Ca2CdP2 (Cmc21) by PBEsol, with the gap widened to HSE06's → ion-clamped dielectric constant (Eg increased to the HSE06 value) 8.2, static dielectric constant ε0 with a scissor correction to the HSE06 gap 17.4